Simulation summary

At the r2SCAN, harmonic level, Ta₃AsTe₃ (space group P6₃/m) (element: Te) shows a lowest optical phonon at Γ (negative if imaginary) by r2SCAN of 48 cm⁻¹, a highest phonon at Γ without the LO shift by r2SCAN of 238 cm⁻¹, a lowest phonon among the waves that double the cell (negative if imaginary) by r2SCAN of 26 cm⁻¹, a most imaginary phonon (negative, or 0 if there is none) by r2SCAN of 0 cm⁻¹, a top of the phonon spectrum by r2SCAN of 258 cm⁻¹ and a mean phonon frequency by r2SCAN of 140 cm⁻¹. According to spin-polarised G0W0@HSE06, CdFeF₄ (space group I4/mcm) (start: HSE06) has a margin from the conduction edge up to the lowest empty d level by G0W0 from HSE06 of 1.87 eV. According to MACE-MPA-0 (machine-learned potential), FeCoPt₂B₄ (space group Pm) (+1.6% biaxial strain in the (100) plane) (remark: doubtful: it relaxed to a cell whose proportions differ from the given one's by over 8%) has an energy relative to the unstrained cell of 3.212 meV/atom and a mean in-plane stress, positive in tension of 3.172 GPa. According to r2SCAN+rVV10, BiSbS₃ (space group Pnma) has a net moment of 0.00 μB per atom.